Calculated properties

Q: What does HSE06 give for Na₂Y₂HfS₆ in C2/m?
A: The theoretical least direct gap is 3.30 eV, the theoretical band gap with spin-orbit coupling is 2.90 eV and the theoretical least direct gap with spin-orbit coupling is 3.29 eV.